[DFT-PBEsol] Cu3Au-type LiAu3: resistivity ρ at 300 K = 7.8 μΩ cm
[DFT-r2SCAN] YbInGa (P63mc): resistivity ρ at 300 K = 20.1 μΩ cm
[DFT-PBEsol] hexagonal AgAl (#194) (remark: doubtful): resistivity ρ at 300 K = 9.7 μΩ cm
[DFT-PBEsol] trigonal K2PtC6Sb2 (#164): resistivity ρ at 300 K = 23.3 μΩ cm
[DFT-PBEsol] trigonal TaVN (#156), same cell size and shape as TaVC: resistivity ρ at 300 K = 16.0 μΩ cm
[DFT-PBEsol] tetragonal NaCa3Cd4 (#123): resistivity ρ at 300 K = 22.2 μΩ cm
[DFT-r2SCAN] HfTi2N3 (P-3m1): resistivity ρ at 300 K = 23.9 μΩ cm
[DFT-PBEsol] hexagonal Ti4InC2S (#187): resistivity ρ at 300 K = 17.1 μΩ cm